With r2SCAN+rVV10, we obtain for C<sub>10</sub>H<sub>12</sub>N<sub>6</sub>O<sub>2</sub> in P2<sub>1</sub>/c a second-order elastic constant C<sub>11</sub> of 23.2 GPa, a second-order elastic constant C<sub>12</sub> of 6.9 GPa, a second-order elastic constant C<sub>13</sub> of 7.2 GPa, a second-order elastic constant C<sub>22</sub> of 32.3 GPa, a second-order elastic constant C<sub>23</sub> of 24.3 GPa and a second-order elastic constant C<sub>33</sub> of 25.6 GPa.